[DFT (r2SCAN)] Cu₃Nb₂O₈ (P-1, no. 2), at 300 K: median speed of heat-carrying phonons along the lowest-κ direction = 1.4 km s⁻¹, median relaxation time of heat-carrying phonons along the lowest-κ direction = 4.8 ps
[DFT (r2SCAN)] Y4GeS3 (I4/mmm): Drude plasma energy ħΩ_p = 4.57 eV, root-mean-square Fermi velocity = 7.58 ×10⁵ m/s, figure of merit ρ0λ = 18.3 ×10⁻¹⁶ Ω m², smallest intraband plasma frequency = 4.26 eV, maximum Drude plasma frequency = 4.72 eV, best-axis ρλ = 17.4 ×10⁻¹⁶ Ω m²
[DFT (r2SCAN)] InLa (Cmcm, no. 63): La 5d projected DOS at the Fermi level (states/eV per La atom) = 1.17, La 4f projected DOS at the Fermi level (states/eV per La atom) = 0.050, In 5s projected DOS at the Fermi level (states/eV per In atom) = 0.020, In 5p projected DOS at the Fermi level (states/eV per In atom) = 0.39
[DFT (PBEsol)] Pt₂SrZr, slab model of the (110) surface, about 10 Å thick (on the ordered crystal's own axes), with Ba for the outermost Sr: average DOS within approximately ±0.2 eV of the Fermi level = 0.573 states/eV per atom